DFT results

- Al$_2$RhSe$_5$ (Pmn2$_1$, No. 31): r2SCAN+rVV10 magnetic moment per formula unit 0.00 μB
- La2NiZn5 (Amm2): DFT-PBE magnetic moment 0.00 μB/formula unit
- SrLaAl (Pnma): DFT-r2SCAN net magnetic moment 0.00 μB per formula unit
- CsRb3Gd4Se8 (R-3m): HISS (remark: another spin order may be lower) net magnetic moment 28.0 μB per formula unit